DFT results

At the r2SCAN+rVV10 level, La₅GaSe₈ [I4̄] (temp. 300 K) shows a 50% thermal conductivity accumulation frequency at 100 nm grain size of 62 cm-1 and a 90% thermal conductivity accumulation frequency at 100 nm grain size of 150 cm-1.
According to DFT-r2SCAN, CaLa₃Mg [C2/m] has a 11 component of the elastic stiffness tensor in Voigt notation of 35.3 GPa, a 12 component of the elastic stiffness tensor in Voigt notation of 18.2 GPa, a 13 component of the elastic stiffness tensor in Voigt notation of 15.7 GPa, a 22 component of the elastic stiffness tensor in Voigt notation of 36.8 GPa, a 23 component of the elastic stiffness tensor in Voigt notation of 16.2 GPa and a 33 component of the elastic stiffness tensor in Voigt notation of 32.3 GPa.
At the r2SCAN+U level, PdCrF₆ [R3̄] shows a largest on-site spin moment (sphere-integrated) of 2.28 Bohr magnetons.
According to DFT-HSE06, C₉H₁₂N₂O₄ [Cc] has a calculated band gap of 6.11 eV.